Computed values

Within r2SCAN with spin–orbit coupling, Cu2InGaTe2Se2 (C2) (remark: The undoped crystal's own electrons and holes change the coefficient by 10 μV/K or more up to 10¹⁹ per cm³ at 600 K and up to 10¹⁹ at 900 K, and the second set's often at heavier doping and lower temperature too. Those values, of which some even have their sign reversed, hang on the gap, and on giving electrons and holes the same relaxation time. r2SCAN usually makes a gap too narrow. HSE06 gives these bands a gap of 0.84 eV) is found to have a Seebeck coefficient along the maximum-conductivity direction at zero doping and T = 300 K of -313 μV K⁻¹, a Seebeck coefficient along the maximum-conductivity direction at zero doping and T = 600 K of -168 μV K⁻¹, a Seebeck coefficient along the maximum-conductivity direction at zero doping and T = 900 K of -120 μV K⁻¹, an intrinsic S at T = 300 K along the principal axis with the second-largest σ of -400 μV K⁻¹, an intrinsic S at T = 600 K along the principal axis with the second-largest σ of -200 μV K⁻¹ and an intrinsic S at T = 900 K along the principal axis with the second-largest σ of -144 μV K⁻¹.
Within r²SCAN, NbO(PO4) (P212121) is found to have a shear modulus G of 58 GPa and a modulus of elasticity of 129 GPa.
Within revTPSS, Zn5Fe2 (P4/mbm, no. 127) (remark: the magnetic order is undecided) is found to have a largest atomic magnetic moment of 1.84 Bohr magnetons, a magnetic polarization J of 0.40 T, an absolute DOS spin polarization at EF of 8 % and a FM stabilisation energy against the most favourable competing order of 5 meV per magnetic atom.
Sr7Ga16PoTe16Se16 (P2) was studied in HSEsol, where its density equals 5.28 g/cc and its decomposition energy (negative if stable) equals 30 meV atom⁻¹.
R-3m B6P(01-12) on Pmc21 InGaN2(100) [wurtzite (11-20)] was studied in r2SCAN+rVV10, where its ideal work of separation (W_sep) equals 3.41 J m-2, its shortest distance across the interface equals 1.51 Å and its interface dipole barrier equals 0.31 eV.
Within r²SCAN, LuTm7Pb16Sb8O48(10-1) surface (C2, no. 5) is found to have an E_surf of 1.02 J m-2.
Y2ZnTiO6 (R3) (at 600 K) was studied in r²SCAN, where its lattice contribution to the thermal conductivity along a within one grain of size 100 nm equals 2.5 W/mK, its intragrain lattice thermal conductivity along b for a grain size of 100 nm equals 2.5 W/mK and its single-grain lattice thermal conductivity κl (c axis, 100 nm grain) equals 2.1 W/mK.
Within r²SCAN, Er2Ni12P7 (P-6) is found to have an abs. cross section per particle volume (small sphere in water, 400–700 nm) of 18 μm²/μm³ and an abs. cross section per particle volume (small sphere in water, 700–1350 nm) of 6.3 μm²/μm³.
NbInEuBaO6 (F-43m, no. 216) was studied in r²SCAN, where its energy above the hull (EAH) equals 45 meV atom⁻¹, its E_coh equals 5.86 eV/atom and its density equals 7.05 g/cc.
Rh3Sr2Si (R-3m, no. 166) was studied in r²SCAN, where its interband ε2 at 3 eV equals 8.8 and its interband ε2 at 5 eV equals 6.4.
Pd4HfMg2Sc (R-3m, no. 166) was studied in r²SCAN, where its perceptual lightness L* equals 69, its a* (CIELAB colour) equals 6, its CIELAB b* (+ yellow, − blue) equals 4 and its C* (CIELAB color) equals 7.
Within r²SCAN, Pd9Ti2Ge (P4/mmm, no. 123) is found to have an interband ε2 at 0.5 eV of 17, an interband ε2 at 0.75 eV of 65, an interband ε2 at 1 eV of 45, an interband ε2 at 1.25 eV of 45, an interband ε2 at 1.5 eV of 49 and an interband ε2 at 2 eV of 40.
VLi2O2F2 (Cm, no. 8) was studied in r2SCAN+U, where its me* at 10° from c equals 10 m_0 and its me*[010] equals 23 m_0.
MoNiPd4 (P2/m) was studied in r²SCAN, where its interband ε2 at 3 eV equals 16 and its interband ε2 at 5 eV equals 6.0.
Holes in In2Ag2Se3S (C2, no. 5) was studied in r2SCAN with spin–orbit coupling (remark: The undoped crystal's own electrons and holes change the coefficient by 10 μV/K or more up to 10¹⁸ per cm³ at 600 K and up to 10¹⁹ at 900 K, and the second set's often at heavier doping and lower temperature too. Those values, of which some even have their sign reversed, hang on the gap, and on giving electrons and holes the same relaxation time. r2SCAN usually makes a gap too narrow. HSE06 gives these bands a gap of 1.15 eV), where its (S²σ/τ)_max at T = 300 K equals 8.3 ×10¹⁰ W/(m K² s), its (S²σ/τ)_max at T = 600 K equals 26 ×10¹⁰ W/(m K² s) and its (S²σ/τ)_max at T = 900 K equals 41 ×10¹⁰ W/(m K² s).
Within r2SCAN+U shifted to the HSE06 gap, Ba3Fe2O6 (I4/mmm) is found to have a refractive index n (λ → ∞) of 2.08, a high-frequency dielectric constant ε∞ of 4.31, an index of refraction at 589 nm of 2.15, a Δn (long-wavelength limit) of 0.044, a refractive-index anisotropy at 589 nm of 0.064 and an Abbe number of 18.